DFT results

[DFT (r2SCAN)] cubic Ba₂SrSeO₆ (space group Fm3̄m): depth of the electron polaron state below the conduction band minimum = 2.35 eV, stabilization energy due to electron self-trapping = 0.89 eV, electron self-trapping energy at a metal or metalloid site = 0.00 eV